DFT results

BaSn2P2 in R-3m, temperature: 300, mass of: P, mass: 119.0 / Boltzmann equation in r²SCAN+rVV10, with P's mass set to 119 / mean width of the phonons, as a share of their frequency, at 300 K by the Boltzmann equation in r2SCAN, with one element's mass changed 1.13 % / share of the lattice thermal conductivity that is tunnelling between modes at 300 K by the Boltzmann equation in r2SCAN, with one element's mass changed 3.13 % / share of the heat-carrying phonons' scattering that is by four-phonon collisions at 300 K by the Boltzmann equation in r2SCAN, with one element's mass changed 7.5 % / free path beyond which half of the heat is carried at 300 K by the Boltzmann equation in r2SCAN, with one element's mass changed 14.8 nm